Formula & Symmetry & Functional & Result \\
\hline
tetragonal TiFeCo$_2$ & P4/mmm, no. 123 & r2SCAN meta-GGA & average imaginary part of the interband relative permittivity (800–2500 nm) 25 \\
monoclinic La$_2$Cu$_3$Au$_2$ & C2/m, no. 12 & r2SCAN meta-GGA & CIELAB lightness 79; CIELAB red-green coordinate a* 4; color parameter b* 10; chroma C* 11 \\
monoclinic Ag$_9$Ge$_2$O$_8$I & C2/m, no. 12 & r2SCAN meta-GGA & principal EFG component V$_{zz}$ at the Ge site -1.74 ×10²¹ V/m²; asymmetry parameter of the electric field gradient at Ge 0.70; magnitude of e²qQ/h at the Ge site 8.27 MHz; highest pure quadrupole resonance frequency of germanium 1.32 MHz; principal EFG component V$_{zz}$ at the I site -7.04 ×10²¹ V/m²; asymmetry parameter of the electric field gradient at I 0.86 \\
tetragonal LiSi & I4$_1$/a, no. 88 & r2SCAN meta-GGA & imaginary part of the interband dielectric function at 0.5 eV 0.01; imaginary part of the interband dielectric function at 0.75 eV 3.8; imaginary part of the interband dielectric function at 1 eV 6.0; imaginary part of the interband dielectric function at 1.25 eV 11; imaginary part of the interband dielectric function at 1.5 eV 14; imaginary part of the interband dielectric function at 2 eV 23 \\